DFT results

[DFT (r2SCAN)] Ag3Au2In2 in C2/m: plasma frequency = 7.36 eV, rms Fermi velocity = 12.2 ×10⁵ m/s, resistivity times mean free path = 11.4 ×10⁻¹⁶ Ω m², lowest plasma frequency = 6.96 eV, highest plasma frequency = 7.75 eV, resistivity times mean free path along best axis = 10.4 ×10⁻¹⁶ Ω m²
[r2SCAN+rVV10] La4PtPS2 in P2/m: plasma frequency = 2.21 eV, rms Fermi velocity = 2.71 ×10⁵ m/s, resistivity times mean free path = 29.2 ×10⁻¹⁶ Ω m², lowest plasma frequency = 1.73 eV, highest plasma frequency = 2.56 eV, resistivity times mean free path along best axis = 23.0 ×10⁻¹⁶ Ω m²
[DFT (r2SCAN)] Mg4Zn3Ga4 in P2/m: plasma frequency = 7.36 eV, rms Fermi velocity = 11.2 ×10⁵ m/s, resistivity times mean free path = 10.8 ×10⁻¹⁶ Ω m², lowest plasma frequency = 5.68 eV, highest plasma frequency = 9.25 eV, resistivity times mean free path along best axis = 7.80 ×10⁻¹⁶ Ω m²
[DFT (r2SCAN)] LaPdCuAl2 in P4/nmm: plasma frequency = 4.32 eV, rms Fermi velocity = 4.53 ×10⁵ m/s, resistivity times mean free path = 12.7 ×10⁻¹⁶ Ω m², lowest plasma frequency = 2.91 eV, highest plasma frequency = 4.87 eV, resistivity times mean free path along best axis = 9.97 ×10⁻¹⁶ Ω m²
[DFT (r2SCAN)] FePd8Zn2 in Immm: plasma frequency = 3.82 eV, rms Fermi velocity = 4.02 ×10⁵ m/s, resistivity times mean free path = 15.9 ×10⁻¹⁶ Ω m², lowest plasma frequency = 3.65 eV, highest plasma frequency = 4.07 eV, resistivity times mean free path along best axis = 14.5 ×10⁻¹⁶ Ω m²
[r2SCAN+rVV10] AuGeSb2 in I-42d: plasma frequency = 3.77 eV, rms Fermi velocity = 6.27 ×10⁵ m/s, resistivity times mean free path = 23.5 ×10⁻¹⁶ Ω m², lowest plasma frequency = 3.68 eV, highest plasma frequency = 3.93 eV, resistivity times mean free path along best axis = 21.6 ×10⁻¹⁶ Ω m²
[DFT (r2SCAN)] Zr2CP in R-3m: plasma frequency = 5.05 eV, rms Fermi velocity = 6.86 ×10⁵ m/s, resistivity times mean free path = 13.5 ×10⁻¹⁶ Ω m², lowest plasma frequency = 3.55 eV, highest plasma frequency = 5.65 eV, resistivity times mean free path along best axis = 10.8 ×10⁻¹⁶ Ω m²
[DFT (r2SCAN)] Au4In3Sn3 in Cm: plasma frequency = 5.49 eV, rms Fermi velocity = 9.06 ×10⁵ m/s, resistivity times mean free path = 15.7 ×10⁻¹⁶ Ω m², lowest plasma frequency = 4.28 eV, highest plasma frequency = 6.04 eV, resistivity times mean free path along best axis = 12.9 ×10⁻¹⁶ Ω m²
[DFT (r2SCAN)] Li8AuIn2 in R-3m: plasma frequency = 5.03 eV, rms Fermi velocity = 7.54 ×10⁵ m/s, resistivity times mean free path = 15.5 ×10⁻¹⁶ Ω m², lowest plasma frequency = 4.05 eV, highest plasma frequency = 5.45 eV, resistivity times mean free path along best axis = 13.1 ×10⁻¹⁶ Ω m²
[DFT (r2SCAN)] Y3FeCo6Ni2 in R-3m: plasma frequency = 3.31 eV, rms Fermi velocity = 2.82 ×10⁵ m/s, resistivity times mean free path = 14.8 ×10⁻¹⁶ Ω m², lowest plasma frequency = 3.07 eV, highest plasma frequency = 3.75 eV, resistivity times mean free path along best axis = 12.3 ×10⁻¹⁶ Ω m²
[DFT (r2SCAN)] Fe4Ni5Zn in Pmmm: plasma frequency = 6.22 eV, rms Fermi velocity = 5.72 ×10⁵ m/s, resistivity times mean free path = 8.76 ×10⁻¹⁶ Ω m², lowest plasma frequency = 5.27 eV, highest plasma frequency = 6.90 eV, resistivity times mean free path along best axis = 6.30 ×10⁻¹⁶ Ω m²
[DFT (r2SCAN)] FeIr2 in C2/m: plasma frequency = 3.90 eV, rms Fermi velocity = 3.42 ×10⁵ m/s, resistivity times mean free path = 12.2 ×10⁻¹⁶ Ω m², lowest plasma frequency = 2.30 eV, highest plasma frequency = 5.68 eV, resistivity times mean free path along best axis = 6.13 ×10⁻¹⁶ Ω m²
[DFT (r2SCAN)] Ba4CaB3N6 in Im-3m: plasma frequency = 1.64 eV, rms Fermi velocity = 1.44 ×10⁵ m/s, resistivity times mean free path = 32.9 ×10⁻¹⁶ Ω m²
[DFT (r2SCAN)] Zr3VCo8 in R3m: plasma frequency = 2.71 eV, rms Fermi velocity = 1.98 ×10⁵ m/s, resistivity times mean free path = 14.8 ×10⁻¹⁶ Ω m², lowest plasma frequency = 2.71 eV, highest plasma frequency = 2.72 eV, resistivity times mean free path along best axis = 14.2 ×10⁻¹⁶ Ω m²
[DFT (r2SCAN)] YSc4 in I4/mmm: plasma frequency = 2.46 eV, rms Fermi velocity = 2.33 ×10⁵ m/s, resistivity times mean free path = 21.0 ×10⁻¹⁶ Ω m², lowest plasma frequency = 1.47 eV, highest plasma frequency = 2.82 eV, resistivity times mean free path along best axis = 15.7 ×10⁻¹⁶ Ω m²
[DFT (r2SCAN)] NbNi6Al in P4/mmm: plasma frequency = 2.24 eV, rms Fermi velocity = 3.81 ×10⁵ m/s, resistivity times mean free path = 41.4 ×10⁻¹⁶ Ω m², lowest plasma frequency = 2.00 eV, highest plasma frequency = 2.36 eV, resistivity times mean free path along best axis = 38.0 ×10⁻¹⁶ Ω m²
[DFT (r2SCAN)] Y3Pt4Ge4 in Immm: plasma frequency = 2.88 eV, rms Fermi velocity = 4.16 ×10⁵ m/s, resistivity times mean free path = 26.9 ×10⁻¹⁶ Ω m², lowest plasma frequency = 2.25 eV, highest plasma frequency = 3.49 eV, resistivity times mean free path along best axis = 20.4 ×10⁻¹⁶ Ω m²
[DFT (r2SCAN)] In3Sn in C2/m: plasma frequency = 9.22 eV, rms Fermi velocity = 13.8 ×10⁵ m/s, resistivity times mean free path = 8.36 ×10⁻¹⁶ Ω m², lowest plasma frequency = 8.85 eV, highest plasma frequency = 9.51 eV, resistivity times mean free path along best axis = 8.07 ×10⁻¹⁶ Ω m²
[DFT (r2SCAN)] MoCoB3 in Cmcm: plasma frequency = 4.35 eV, rms Fermi velocity = 4.30 ×10⁵ m/s, resistivity times mean free path = 11.8 ×10⁻¹⁶ Ω m², lowest plasma frequency = 3.29 eV, highest plasma frequency = 4.86 eV, resistivity times mean free path along best axis = 9.30 ×10⁻¹⁶ Ω m²
[DFT (r2SCAN)] La5PtZn4 in P4/mmm: plasma frequency = 3.77 eV, rms Fermi velocity = 4.32 ×10⁵ m/s, resistivity times mean free path = 16.6 ×10⁻¹⁶ Ω m², lowest plasma frequency = 3.21 eV, highest plasma frequency = 4.03 eV, resistivity times mean free path along best axis = 14.7 ×10⁻¹⁶ Ω m²
[DFT (r2SCAN)] Rh2Au2Zn3 in R-3m: plasma frequency = 5.23 eV, rms Fermi velocity = 8.28 ×10⁵ m/s, resistivity times mean free path = 15.6 ×10⁻¹⁶ Ω m², lowest plasma frequency = 5.15 eV, highest plasma frequency = 5.28 eV, resistivity times mean free path along best axis = 15.6 ×10⁻¹⁶ Ω m²
[DFT (r2SCAN)] IrO3 in P6_322: plasma frequency = 3.71 eV, rms Fermi velocity = 2.95 ×10⁵ m/s, resistivity times mean free path = 11.0 ×10⁻¹⁶ Ω m², lowest plasma frequency = 3.16 eV, highest plasma frequency = 4.62 eV, resistivity times mean free path along best axis = 7.64 ×10⁻¹⁶ Ω m²
[DFT (r2SCAN)] Ti5MnRu6 in Immm: plasma frequency = 3.90 eV, rms Fermi velocity = 3.96 ×10⁵ m/s, resistivity times mean free path = 16.0 ×10⁻¹⁶ Ω m², lowest plasma frequency = 3.68 eV, highest plasma frequency = 4.01 eV, resistivity times mean free path along best axis = 14.5 ×10⁻¹⁶ Ω m²
[r2SCAN+rVV10] LiSn2Br6 in Pnnm: plasma frequency = 1.65 eV, rms Fermi velocity = 3.23 ×10⁵ m/s, resistivity times mean free path = 60.6 ×10⁻¹⁶ Ω m², lowest plasma frequency = 0.57 eV, highest plasma frequency = 2.05 eV, resistivity times mean free path along best axis = 39.4 ×10⁻¹⁶ Ω m²
[DFT (r2SCAN)] ScCo2As2 in P4/nmm: plasma frequency = 4.01 eV, rms Fermi velocity = 4.26 ×10⁵ m/s, resistivity times mean free path = 13.8 ×10⁻¹⁶ Ω m², lowest plasma frequency = 2.78 eV, highest plasma frequency = 4.50 eV, resistivity times mean free path along best axis = 11.1 ×10⁻¹⁶ Ω m²
[DFT (r2SCAN)] TiZn16 in Cmcm: plasma frequency = 3.67 eV, rms Fermi velocity = 5.53 ×10⁵ m/s, resistivity times mean free path = 21.5 ×10⁻¹⁶ Ω m², lowest plasma frequency = 3.17 eV, highest plasma frequency = 4.05 eV, resistivity times mean free path along best axis = 17.6 ×10⁻¹⁶ Ω m²
[DFT (r2SCAN)] LaMg11Cu in C2/m: plasma frequency = 3.90 eV, rms Fermi velocity = 5.79 ×10⁵ m/s, resistivity times mean free path = 20.4 ×10⁻¹⁶ Ω m², lowest plasma frequency = 3.21 eV, highest plasma frequency = 4.92 eV, resistivity times mean free path along best axis = 13.7 ×10⁻¹⁶ Ω m²
[DFT (r2SCAN)] Ni3Ge2 in Pnma: plasma frequency = 3.62 eV, rms Fermi velocity = 3.35 ×10⁵ m/s, resistivity times mean free path = 13.9 ×10⁻¹⁶ Ω m², lowest plasma frequency = 2.71 eV, highest plasma frequency = 4.58 eV, resistivity times mean free path along best axis = 9.65 ×10⁻¹⁶ Ω m²
[DFT (r2SCAN)] Nb2PtZn in Pmmm: plasma frequency = 5.84 eV, rms Fermi velocity = 5.96 ×10⁵ m/s, resistivity times mean free path = 9.43 ×10⁻¹⁶ Ω m², lowest plasma frequency = 5.25 eV, highest plasma frequency = 6.37 eV, resistivity times mean free path along best axis = 7.85 ×10⁻¹⁶ Ω m²
[DFT (r2SCAN)] La2Cu2Sn3 in Cmcm: plasma frequency = 2.33 eV, rms Fermi velocity = 4.52 ×10⁵ m/s, resistivity times mean free path = 44.2 ×10⁻¹⁶ Ω m², lowest plasma frequency = 1.51 eV, highest plasma frequency = 2.69 eV, resistivity times mean free path along best axis = 34.1 ×10⁻¹⁶ Ω m²
[DFT (r2SCAN)] CoRuGaSi in F-43m: plasma frequency = 4.61 eV, rms Fermi velocity = 6.00 ×10⁵ m/s, resistivity times mean free path = 16.4 ×10⁻¹⁶ Ω m²
[DFT (r2SCAN)] Y4Ru3Ag in P4/mmm: plasma frequency = 4.67 eV, rms Fermi velocity = 6.13 ×10⁵ m/s, resistivity times mean free path = 14.5 ×10⁻¹⁶ Ω m², lowest plasma frequency = 4.22 eV, highest plasma frequency = 5.45 eV, resistivity times mean free path along best axis = 11.1 ×10⁻¹⁶ Ω m²